DFT results

Compound  Space group  Functional  Result
TaNb4Zn  P4/mmm  DFT-r2SCAN  unscreened free-electron (Drude) plasma energy 5.45 eV; minimum unscreened plasma energy over polarizations 4.17 eV; energy of the lowest-lying plasmon 20.03 eV; plasmonic quality factor −ε1/ε2 at 633 nm 0.25; solar absorptivity of the opaque material 34 %; visible transmittance T_vis at a film thickness of 10 nm 19 %
RbTh2Se6  Immm, orthorhombic  r2SCAN+rVV10  unscreened free-electron (Drude) plasma energy 3.90 eV; minimum unscreened plasma energy over polarizations 0.12 eV; energy of the lowest-lying plasmon 14.02 eV; onset of interband transitions 1.53 eV; solar absorptivity of the opaque material 64 %
LaZnIn2  Cmcm  DFT-r2SCAN  unscreened free-electron (Drude) plasma energy 3.49 eV; minimum unscreened plasma energy over polarizations 3.16 eV; energy of the lowest-lying plasmon 11.83 eV; plasmonic quality factor −ε1/ε2 at 633 nm 0.11; solar absorptivity of the opaque material 38 %; visible transmittance T_vis at a film thickness of 10 nm 18 %
SmOs2B2  Fddd  DFT-r2SCAN  unscreened free-electron (Drude) plasma energy 2.85 eV; minimum unscreened plasma energy over polarizations 1.91 eV; energy of the lowest-lying plasmon 17.75 eV; solar absorptivity of the opaque material 49 %; visible transmittance T_vis at a film thickness of 10 nm 21 %; spectral width of the indefinite-permittivity range 0.00 eV
NbFe4Zn  F-43m, cubic  DFT-r2SCAN  unscreened free-electron (Drude) plasma energy 3.01 eV; energy of the lowest-lying plasmon 16.33 eV; solar absorptivity of the opaque material 39 %; visible transmittance T_vis at a film thickness of 10 nm 18 %; absorptive part ε2 of the interband dielectric function averaged from 800 to 2500 nm 52
Y2Ni3RuGe4  P-4m2, tetragonal  DFT-r2SCAN  unscreened free-electron (Drude) plasma energy 3.86 eV; minimum unscreened plasma energy over polarizations 2.05 eV; energy of the lowest-lying plasmon 16.87 eV; plasmonic quality factor −ε1/ε2 at 633 nm 0.07; solar absorptivity of the opaque material 43 %; visible transmittance T_vis at a film thickness of 10 nm 29 %
MgRh4Zn2In  P4/mmm, tetragonal  DFT-r2SCAN  unscreened free-electron (Drude) plasma energy 6.26 eV; minimum unscreened plasma energy over polarizations 6.20 eV; energy of the lowest-lying plasmon 15.34 eV; plasmonic quality factor −ε1/ε2 at 633 nm 0.09; solar absorptivity of the opaque material 38 %; visible transmittance T_vis at a film thickness of 10 nm 29 %
ordered Ba0.5Sr0.5Ag2  Immm, orthorhombic  DFT-r2SCAN  unscreened free-electron (Drude) plasma energy 4.24 eV; minimum unscreened plasma energy over polarizations 3.51 eV; energy of the lowest-lying plasmon 7.88 eV; plasmonic quality factor −ε1/ε2 at 633 nm 0.63; solar absorptivity of the opaque material 39 %; visible transmittance T_vis at a film thickness of 10 nm 40 %
SrMnSb2  P4/nmm, tetragonal  r2SCAN+rVV10  unscreened free-electron (Drude) plasma energy 4.05 eV; minimum unscreened plasma energy over polarizations 0.21 eV; energy of the lowest-lying plasmon 13.73 eV; solar absorptivity of the opaque material 53 %; visible transmittance T_vis at a film thickness of 10 nm 48 %; spectral width of the indefinite-permittivity range 1.06 eV
Mg2In8Al  P4/mmm, tetragonal  DFT-r2SCAN  unscreened free-electron (Drude) plasma energy 7.62 eV; minimum unscreened plasma energy over polarizations 7.12 eV; energy of the lowest-lying plasmon 11.47 eV; plasmonic quality factor −ε1/ε2 at 633 nm 1.9; solar absorptivity of the opaque material 13 %; visible transmittance T_vis at a film thickness of 10 nm 14 %
V5Ir  Cmmm  DFT-r2SCAN  unscreened free-electron (Drude) plasma energy 5.24 eV; minimum unscreened plasma energy over polarizations 4.86 eV; energy of the lowest-lying plasmon 10.82 eV; plasmonic quality factor −ε1/ε2 at 633 nm 0.17; solar absorptivity of the opaque material 36 %; visible transmittance T_vis at a film thickness of 10 nm 16 %
ZrTaMo2  Imm2, orthorhombic  DFT-r2SCAN  unscreened free-electron (Drude) plasma energy 5.73 eV; minimum unscreened plasma energy over polarizations 4.93 eV; energy of the lowest-lying plasmon 13.55 eV; plasmonic quality factor −ε1/ε2 at 633 nm 0.03; solar absorptivity of the opaque material 36 %; visible transmittance T_vis at a film thickness of 10 nm 17 %